Ni2Hf2Ti3O12 (Pc) by r2SCAN+U → stabilization energy of the best altermagnetic state over the best non-altermagnetic state -0.6 meV per magnetic atom